DFT results

We ran r2SCAN+rVV10 on amorphous Si35.6O50.9N13.5 (remark: a learned potential made the glass) and found that its minimum thermal conductivity at 300 K (Cahill-Pohl model) is 1.1 W m⁻¹ K⁻¹, its Cahill-Pohl lower limit to the thermal conductivity at high T is 1.3 W m⁻¹ K⁻¹, its speed of sound (longitudinal) is 6.47 km s⁻¹ and its vT is 3.90 km s⁻¹.

When melt-quenched amorphous Si0.58Al0.24Sr0.11B0.07O1.735 is calculated with r2SCAN+rVV10 (remark: a learned potential made the glass), the minimum thermal conductivity at 300 K (Cahill-Pohl model) is 0.99 W m⁻¹ K⁻¹, the Cahill-Pohl lower limit to the thermal conductivity at high T is 1.1 W m⁻¹ K⁻¹, the speed of sound (longitudinal) is 5.39 km s⁻¹ and the vT is 3.19 km s⁻¹.

We ran r2SCAN+rVV10 on amorphous Ti38Zr28Y21Lu13 oxide (remark: a learned potential made the glass) and found that its minimum thermal conductivity at 300 K (Cahill-Pohl model) is 1.1 W m⁻¹ K⁻¹, its Cahill-Pohl lower limit to the thermal conductivity at high T is 1.2 W m⁻¹ K⁻¹, its speed of sound (longitudinal) is 5.85 km s⁻¹ and its vT is 2.98 km s⁻¹.

We ran r2SCAN+rVV10 on amorphous Hf27Al7.6O65.4 (remark: a learned potential made the glass) and found that its minimum thermal conductivity at 300 K (Cahill-Pohl model) is 1.0 W m⁻¹ K⁻¹, its Cahill-Pohl lower limit to the thermal conductivity at high T is 1.1 W m⁻¹ K⁻¹, its speed of sound (longitudinal) is 5.12 km s⁻¹ and its vT is 2.70 km s⁻¹.

We ran r2SCAN+rVV10 on amorphous Ga38Sn33In29 oxide (remark: a learned potential made the glass) and found that its minimum thermal conductivity at 300 K (Cahill-Pohl model) is 0.94 W m⁻¹ K⁻¹, its Cahill-Pohl lower limit to the thermal conductivity at high T is 1.1 W m⁻¹ K⁻¹, its speed of sound (longitudinal) is 5.10 km s⁻¹ and its vT is 2.60 km s⁻¹.

We ran r2SCAN+rVV10 on amorphous (Hf0.53Si0.47)O2 (remark: a learned potential made the glass) and found that its minimum thermal conductivity at 300 K (Cahill-Pohl model) is 0.90 W m⁻¹ K⁻¹, its Cahill-Pohl lower limit to the thermal conductivity at high T is 0.99 W m⁻¹ K⁻¹, its speed of sound (longitudinal) is 4.68 km s⁻¹ and its vT is 2.60 km s⁻¹.

We ran r2SCAN+rVV10 on amorphous Ti17.1Al14.3Hf4.3O64.3 (remark: a learned potential made the glass) and found that its minimum thermal conductivity at 300 K (Cahill-Pohl model) is 1.2 W m⁻¹ K⁻¹, its Cahill-Pohl lower limit to the thermal conductivity at high T is 1.5 W m⁻¹ K⁻¹, its speed of sound (longitudinal) is 6.39 km s⁻¹ and its vT is 3.44 km s⁻¹.

When amorphous IGZO (In:Ga:Zn = 71:16:13) is calculated with r2SCAN+rVV10 (remark: a learned potential made the glass), the minimum thermal conductivity at 300 K (Cahill-Pohl model) is 0.93 W m⁻¹ K⁻¹, the Cahill-Pohl lower limit to the thermal conductivity at high T is 1.0 W m⁻¹ K⁻¹, the speed of sound (longitudinal) is 5.11 km s⁻¹ and the vT is 2.54 km s⁻¹.

When amorphous germanium-tellurium-sulfur (35 at.% Ge, 15 at.% Te and 50 at.% S) is calculated with r2SCAN+rVV10 (remark: a learned potential made the glass; its conductivities tend to be high), the minimum thermal conductivity at 300 K (Cahill-Pohl model) is 0.33 W m⁻¹ K⁻¹, the Cahill-Pohl lower limit to the thermal conductivity at high T is 0.34 W m⁻¹ K⁻¹, the speed of sound (longitudinal) is 2.67 km s⁻¹ and the vT is 1.52 km s⁻¹.

We ran r2SCAN+rVV10 on amorphous ITO (In:Sn = 95:5) (remark: a learned potential made the glass) and found that its minimum thermal conductivity at 300 K (Cahill-Pohl model) is 0.89 W m⁻¹ K⁻¹, its Cahill-Pohl lower limit to the thermal conductivity at high T is 0.99 W m⁻¹ K⁻¹, its speed of sound (longitudinal) is 4.98 km s⁻¹ and its vT is 2.50 km s⁻¹.